## LiLaPdSn in F-43m
r2SCAN + spin-orbit coupling results
hole-band spin splitting: 20 meV
spin-splitting energy ΔE (CB): 0.00 meV

## RbErO2 in R-3m, at 300 K
DFT (r2SCAN) results
a-axis lattice thermal conductivity: 11 W/(m K)
lattice thermal conductivity along the b axis: 11 W/(m K)
c-axis phonon thermal conductivity k_ph: 4.9 W/(m K)